| Formula | Space group | Method | Volume of the unit cell [Å³] | Number of formula units Z | Volume per atom [Å³] |
|---|---|---|---|---|---|
| Cd3 O4 Rb2 | Cm | DFT (r2SCAN) | 344.2 | 2 | 19.12 |